Compound & Symmetry & Case & Functional & Surface ionisation energy by G0W0 at the most stable face [eV] & Surface electron affinity by G0W0 at the most stable face [eV] \\
\hline
monoclinic LaTaO$_{4}$ (lanthanum tantalum oxide) & P2/c & (010)-oriented surface & band alignment in G0W0 (on r2SCAN's bands) & 8.28 & 2.12 \\